NiAsO3 (#1) / DFT-r2SCAN / volume of the unit cell: 118.5 Å³ / number of formula units Z: 2
Si3As4 (#176) / PBE+D2 / volume of the unit cell (Z = 2): 349.2 Å³
4H-Cu / EAM (force field) / volume of the unit cell (4 atoms): 47.60 Å³
ordered W0.5Mo0.5STe (#187) / rVV10 / volume of the unit cell (6 atoms): 133.4 Å³
cubic BaCl2 (Fm-3m) / DFT-PBEsol / volume of the unit cell: 376.9 Å³ / number of atoms in the cell: 12
Rh6Ti7 (#166) / MACE-MPA-0 (machine-learned potential) / volume of the unit cell (hexagonal axes): 610.3 Å³ / number of formula units Z: 3
NaBiTeO6 (P312) / DFT-r2SCAN / volume of the unit cell: 127.8 Å³ / number of atoms in the cell: 9
Cu3Se2 (R32) / N12 / volume of the unit cell (hexagonal axes): 246.3 Å³ / number of atoms in the cell: 15